Computed values

Crystal & Symmetry & System & Functional & Average DOS within approximately ±0.4 eV of the Fermi level [states/eV per atom] \\
\hline
Ti$_4$Fe$_3$Ni & Pmmm & zirconium substitutional on titanium (ZrTi) (next to 8 Fe), 1 in 16 & DFT-r2SCAN & 0.732 \\